Calculations on Mg₂MnHf₃Ir₆ (No. 71) with DFT-r2SCAN yield a unit-cell volume (Z = 2) of 382.6 Å³.
Calculations on NiPdZn₁₀ (No. 44) with DFT-PBEsol yield a volume of the conventional unit cell (Z = 2) of 319.7 Å³.
Calculations on PtPdNi2Si4 (Pm) with PET-OMat-S (machine-learned potential) yield a unit cell volume of 109.7 Å³, a number of formula units Z of 1 and a volume per atom of 13.71 Å³.
With DFT-PBEsol, we obtain for Mg₂CdN₂ (No. 12) a volume of the conventional unit cell of 287.6 Å³ and a number of atoms in the cell of 20.
With DFT-PBE, we obtain for Sr3HfZr2O9 (P4/mmm) a unit cell volume (15 atoms) of 216.4 Å³ and a volume per atom of 14.43 Å³.
With DFT-r2SCAN, we obtain for zinc-blende GaP a unit cell volume (8 atoms) of 164.5 Å³.
With DFT-PBE, we obtain for EuNi₂As₂ (No. 139) a cell volume V (Z = 2) of 171.2 Å³ and a volume per atom of 17.12 Å³.
With DFT-r2SCAN, we obtain for Sr₂LaAl₂O₇ (No. 139) a volume of the conventional unit cell (Z = 2) of 288.2 Å³.
Calculations on delafossite CuInO2 (R-3m) with DFT-r2SCAN yield a volume of the conventional unit cell (hexagonal axes, 12 atoms) of 164.0 Å³.
With r2SCAN+rVV10, we obtain for Cd3ZnTe4 (R3m) a cell volume (hexagonal axes) of 796.1 Å³ and a number of formula units Z of 3.
With r2SCAN+rVV10, we obtain for KLi₂PSe₄ (No. 121) a volume of the conventional unit cell of 388.6 Å³ and a number of atoms in the cell of 16.
With r2SCAN+U, we obtain for Be₄VO₅ (No. 156) a cell volume V (10 atoms) of 75.40 Å³.
With PET-OMAD-S (machine-learned potential), we obtain for Ag₆GaSb (No. 187) a unit cell volume (Z = 1) of 140.1 Å³.
With HSE12s, we obtain for CsRb₄I₅ (No. 71) a unit cell volume (20 atoms) of 1058 Å³.
Calculations on Ca₂AgGe (No. 123) with DFT-PBE yield a unit cell volume of 98.31 Å³ and a number of atoms in the cell of 4.
Calculations on WRuIr₂ (No. 123) with DFT-r2SCAN yield a cell volume V (Z = 1) of 57.29 Å³ and a volume per atom of 14.32 Å³.
With DFT-r2SCAN, we obtain for hcp Ru a volume of the unit cell of 26.98 Å³, a number of atoms in the cell of 2 and a volume per atom of 13.49 Å³.
With HSEsol, we obtain for RbKPdAs2 (Cmcm) a unit cell volume (20 atoms) of 567.0 Å³.
With HSE12s, we obtain for La₂Ag₂O₅ (No. 12) a volume of the conventional unit cell (18 atoms) of 271.4 Å³.
With MACE-MPA-0 (machine-learned potential), we obtain for Mg2CdZn2O5 (R3m) a unit cell volume (hexagonal axes) of 395.0 Å³, a number of formula units Z of 3 and a volume per atom of 13.17 Å³.
With DFT (LDA), we obtain for ScAl2 (P6/mmm) a volume of the conventional unit cell of 52.34 Å³, a number of formula units Z of 1 and a volume per atom of 17.45 Å³.
With r2SCAN+U, we obtain for Li₄Fe₇O₁₂ (No. 12) a unit cell volume of 447.6 Å³ and a number of atoms in the cell of 46.
Calculations on Mg₅O₂Te₃ (No. 119) with DFT-HSE06 yield a volume of the unit cell (Z = 2) of 448.9 Å³ and a volume per atom of 22.45 Å³.
Calculations on TiOF₂ (No. 14) with r2SCAN+rVV10 yield a cell volume V of 170.6 Å³, a number of atoms in the cell of 16 and a volume per atom of 10.66 Å³.
With r2SCAN+rVV10, we obtain for FrPdH (No. 63) a unit cell volume (12 atoms) of 318.1 Å³.
Calculations on NaMgZnAlTe₄ (No. 82) with DFT-r2SCAN yield a unit-cell volume (Z = 2) of 521.6 Å³ and a volume per atom of 32.60 Å³.
With SCAN, we obtain for Li4TeSeO8 (P2221) a unit cell volume (28 atoms) of 285.8 Å³.
With MACE-MPA-0 (machine-learned potential), we obtain for Sr₄TeS₃ (No. 221) a volume of the conventional unit cell of 244.6 Å³, a number of formula units Z of 1 and a volume per atom of 30.57 Å³.
Calculations on Ag₂Mo₂O₇ (No. 4) with r2SCAN+rVV10 yield a unit cell volume (Z = 2) of 295.0 Å³.
Calculations on D023 ZrAl₃ (No. 139) with DFT (LDA) yield a unit cell volume (Z = 4) of 264.5 Å³ and a volume per atom of 16.53 Å³.
With LC-ωPBE, we obtain for LiTlGeF6 (P312) a unit cell volume of 144.8 Å³ and a number of atoms in the cell of 9.
Calculations on C₁₀H₆Cl₄CuF₂N₂ (No. 2) with r2SCAN+rVV10 yield a unit-cell volume (50 atoms) of 650.5 Å³ and a volume per atom of 13.01 Å³.